Computed values

| compound | symmetry | case | functional | remark | result |
|---|---|---|---|---|---|
| hexagonal Ti2AlC(0001)/cubic carbon(111) stack, fit 3 | - | - | r2SCAN+rVV10 with HSE06 band edges | this method failed a lab check: a barrier's change between two metals on one substrate | electron injection barrier 4.44 eV; hole injection barrier 0.868 eV |
| Sn8IrCa4 | Pmm2 | - | DFT (r2SCAN) | - | electronic DOS at the Fermi energy 0.51 per eV per atom |
| InLa3Ge2 | Immm | - | DFT (r2SCAN) | - | net spin moment 0.03 μB/atom |
| CoNi4MgO8 | P-1 | - | r2SCAN+U | - | hole effective mass mh* at 18° from [010] 1.0 m_e; mh at 14° to [100] 2.9 m_e; hole effective mass at 9° from the normal to the ab plane 4.9 m_e |
| ordered TaTe1.25S0.75 | Cm | - | TASK | - | D(E) averaged from about 0.4 eV below to about 0.4 eV above EF 0.509 states/eV per atom |
| Zn5FeHf6 | Immm | - | DFT (r2SCAN) | - | mean Hf Bader volume 16.1 Å3; mean Fe Bader volume 19.1 Å3; mean Zn Bader volume 18.6 Å3 |
| film of titanium disilicide (111) (Fddd) on monoclinic zirconia(11-1) | - | - | r2SCAN+rVV10 | - | shortest nearest-neighbor distance across the interface 1.68 Å; interfacial dipole 0.97 eV |
| Rh6Ca2B | Fm-3m | - | DFT (r2SCAN) | - | ωp 4.98 eV; Fermi velocity vF (rms) 4.73 ×10⁵ m/s; ρλ 9.67 ×10⁻¹⁶ Ω m² |
| AlCuPt2 | P4/mmm | - | hybrid DFT (HSE06) | - | calculated band gap Eg 0.00 eV |
| a-ZrTiAl (atomic ratio Zr:Ti:Al = 63:24:13) | - | - | DFT (r2SCAN) | a learned potential made the glass | harmonic heat capacity at 500 K 0.337 J/g·K; harmonic heat capacity at 600 K 0.339 J/g·K |
| NiCuZn | C2/c | - | DFT (r2SCAN) | - | shear modulus 58.9 GPa; E 158 GPa; Poisson coefficient 0.34; mass density 8.96 g/cm3; modulus of hydrostatic compression 165 GPa; Ranganathan–Ostoja-Starzewski anisotropy index 2.0 |
| Sr2CuO3 | Immm | +1.5% biaxial strain in the (100) plane | DFT (r2SCAN) | - | longest Sr–neighbour distance in the first coordination sphere 2.651 Å; (100) out-of-plane strain -0.890 % |
| InTa2Ti2 | I4/mmm | - | DFT (r2SCAN) | - | Ti 3d projected DOS at the Fermi level (states/eV per Ti atom) 1.15; Ta 5d projected DOS at the Fermi level (states/eV per Ta atom) 0.71; In 5s projected DOS at the Fermi level (states/eV per In atom) 0.017; In 5p projected DOS at the Fermi level (states/eV per In atom) 0.34 |
| L21 AlMnCu2 | - | Ru in dilute solid solution | DFT (r2SCAN) | it replaces Cu | enthalpy of solution at saturation 0.75 eV; volume difference relative to the pure host 2.6 Å³ per solute atom; magnetic moment of the solute atom 0.4 μ_B |
| Ba2YInTe5 | Cmc21 | holes | HSE06 + SOC | - | maximum power factor divided by relaxation time at 300 K 4.8 ×10¹⁰ W/(m K² s); maximum power factor divided by relaxation time at 600 K 12 ×10¹⁰ W/(m K² s); maximum power factor divided by relaxation time at 900 K 17 ×10¹⁰ W/(m K² s) |
| InGeS3 | R-3 | (0001) surface | DFT (r2SCAN) | - | surface ionization potential (IP) 6.48 eV |
| PtAs2 | Pa-3 | As vacancy | hybrid DFT (HSE06) | - | (-/0) charge transition level above the VBM 0.48 eV; (-/0) charge transition level below the CBM 0.13 eV |
| TaO2I | Cmcm | calculated at 300 K | r2SCAN+rVV10 | - | lattice heat conductivity 13 W m-1 K-1; isotopically pure lattice thermal conductivity 13 W m-1 K-1; lattice thermal conductivity at a grain size of 100 nm 8.6 W m-1 K-1; lattice contribution to the thermal diffusivity 7.0 mm²/s; isochoric heat capacity Cv 1.78 MJ/(m³ K); anharmonic phonon linewidth as a percentage of phonon frequency (weighted by heat capacity) 1.6 |
| U3PdNa4N8 | C2/m | - | r2SCAN + SOC | - | spin splitting ΔEVB 0.00 meV; valence-band spin-splitting constant 0.00 eV Å; spin-splitting energy ΔE (CB) 0.00 meV; spin-splitting coefficient αCB 0.00 eV Å |
| CrWV3 | C2/m | (001) surface, 17.5 Å thick film | DFT (r2SCAN) | - | D(E) averaged from about 0.2 eV below to about 0.2 eV above EF 0.959 states/eV per atom |
| Ir3RuO8 | Immm | under biaxial strain of -2% in the (100) plane | PET-MAD-S 1.6 (machine-learned potential) | - | elastic strain energy 11.94 meV per atom; direction-averaged in-plane stress σip (positive for tension) -9.441 GPa |
| LiSbBr6 | C2/m | - | r2SCAN+rVV10 | - | calculated minimum direct band gap with spin-orbit coupling 0.90 eV |
| Zn2TiGe | P4/mmm | - | DFT-PBEsol | - | shear modulus 70 GPa; E 175 GPa |
| La4V5Si4O22 | C2/m | (010) surface, ending in half a plane of V2O12 over La4V3Si4O10 | DFT (r2SCAN) | - | vacuum work function 4.09 eV |
| Co2Ni2SnSi | Pmc21 | - | DFT-PBEsol | - | net spin moment 0.00 μB/atom |
| La2CrO2Se2 | P-1 | - | DFT (r2SCAN) | - | ratio of bulk to shear moduli (K/G) 2.13; compressional wave velocity 4.53 km s⁻¹; S-wave velocity VS 2.43 km s⁻¹; average elastic wave velocity vm 2.72 km s⁻¹; Debye temperature θD 297 K; minimum lattice contribution to the thermal conductivity 0.71 W m-1 K-1 |
| Ag2PdF5 | C2/c | - | DFT (r2SCAN) | - | shear modulus 14.7 GPa; E 40.7 GPa; Poisson coefficient 0.39; mass density 6.05 g/cm3; modulus of hydrostatic compression 54.8 GPa; Ranganathan–Ostoja-Starzewski anisotropy index 2.3 |
| Zn5Rh2 | R-3m | - | DFT (r2SCAN) | - | ωp 5.64 eV; Fermi velocity vF (rms) 9.04 ×10⁵ m/s; ρλ 14.1 ×10⁻¹⁶ Ω m²; minimum plasma frequency 4.57 eV; maximum Drude plasma frequency 6.10 eV; ρλ product along the best axis 12.3 ×10⁻¹⁶ Ω m² |
| RaNiCm2O5 | Immm | - | r2SCAN+U | - | net magnetic moment 0.00 μB per formula unit |
| Y6As3P2Se | C2/m | - | DFT (r2SCAN) | - | CIE L* 65; CIELAB a* (+ red, − green) -1; b* 0.00; C*ab 1 |
| Ni3C (trinickel carbide) | P6322 | (11-20) surface, 11.3 Å thick film | HISS | doubtful: it includes the strain energy of another functional's geometry | surface energy γ 2.36 J m-2 |
| Pt3Ir3Nb2 | Fmmm | - | MACE-MPA-0 (machine-learned potential) | - | volume per atom 15.5 Å3/atom |